DFT results

According to DFT-PBE, BiInGa2O6 in P-3m1 has a unit cell volume of 130.9 Å³, a number of formula units Z of 1 and a volume per atom of 13.09 Å³.
At the DFT (r2SCAN) level, CrN2 in P63/mmc shows a unit cell volume of 46.69 Å³, a number of atoms in the cell of 6 and a volume per atom of 7.782 Å³.
According to DFT (r2SCAN), Tm6RuTe2 in P-62m has a unit cell volume (9 atoms) of 229.0 Å³ and a volume per atom of 25.45 Å³.
At the DFT (r2SCAN) level, MnCoPd6 in P4/mmm shows a unit cell volume (8 atoms) of 116.1 Å³.
At the DFT (r2SCAN) level, MgVRh2 in Fm-3m shows a unit cell volume of 225.0 Å³, a number of atoms in the cell of 16 and a volume per atom of 14.06 Å³.
According to r2SCAN+D3(BJ)+SOC, LiZnBiF6 in P3 has a unit cell volume of 102.7 Å³, a number of atoms in the cell of 9 and a volume per atom of 11.41 Å³.
At the DFT (r2SCAN) level, Co6Si3Ge in Cm shows a unit cell volume of 231.2 Å³ and a number of formula units Z of 2.
According to DFT (r2SCAN), Ga4As2O9 in Pbam has a unit cell volume of 369.3 Å³ and a number of atoms in the cell of 30.
According to DFT (r2SCAN), Mg2Pt5Ge in Pbam has a unit cell volume (16 atoms) of 240.3 Å³ and a volume per atom of 15.02 Å³.
According to DFT (r2SCAN), CaPt3Ga4 in P4/mmm has a unit cell volume of 147.8 Å³ and a number of atoms in the cell of 8.
According to PET-OMAD-S (machine-learned potential), Au6Ag2In in C2/m has a unit cell volume (18 atoms) of 310.5 Å³.
At the DFT (LDA) level, AlSBr in Pmn21 shows a unit cell volume (Z = 2) of 144.3 Å³.